Computed values

[DFT-PBEsol] MnAg₃ in Cmmm, No. 65 (remark: not the ground state): volume of the unit cell (8 atoms) = 129.3 Å³, volume per atom = 16.16 Å³
[vdW-DF2] α-SrSiO₃ in C2/c, No. 15: unit-cell volume = 943.2 Å³, number of formula units Z = 12
[DFT-HSE06] Sc2Se3 in R-3c: cell volume V (hexagonal axes) = 727.3 Å³, number of atoms in the cell = 30
[DFT-HSE06] NaCl-type BaO: volume of the conventional unit cell = 169.3 Å³, number of formula units Z = 4
[DFT-PBE] Cd₂SnMgSe₄ in Pmm2, No. 25: unit cell volume = 270.3 Å³, number of formula units Z = 1
[r2SCAN+rVV10] ThGe2 in P6/mmm: volume of the unit cell = 67.56 Å³, number of atoms in the cell = 3
[vdW-DF2] LaAu₂Si₂ in I4/mmm, No. 139: conventional cell volume = 220.1 Å³, number of formula units Z = 2, volume per atom = 22.01 Å³
[optB88-vdW] Ba2ScBiO6 in R-3: cell volume V (hexagonal axes, 30 atoms) = 449.4 Å³
[DFT (LDA)] Hf₂ZrRh in P4/mmm, No. 123: cell volume V = 74.42 Å³, number of atoms in the cell = 4, volume per atom = 18.61 Å³
[DFT-r2SCAN] Fe₂B₃ in Cmcm, No. 63: cell volume (Z = 4) = 155.8 Å³, volume per atom = 7.790 Å³
[DFT-r2SCAN] TiNbVIn in F-43m: cell volume V (Z = 4) = 281.9 Å³
[DFT-r2SCAN] Na₂InSbI₃Br₃ in P1, No. 1: volume of the unit cell (Z = 1) = 376.9 Å³